DFT results

formula & space group & theory & result \\
\hline
AlBaCaPo$_{5}$Y & Cmc2$_{1}$ & DFT-r2SCAN & conventional cell volume (Z = 4) 1314 Å³ \\
Al$_{2}$CuIrRu$_{2}$ & F222 & PET-OMAD-S (machine-learned potential) & conventional cell volume 337.1 Å³; number of formula units Z 4 \\
Mn2Ru6N & P-3m1 & DFT-r2SCAN & conventional cell volume (Z = 1) 111.8 Å³ \\
rutile GeO$_{2}$ & P4$_{2}$/mnm & DFT-PBE & conventional cell volume 59.32 Å³; number of formula units Z 2 \\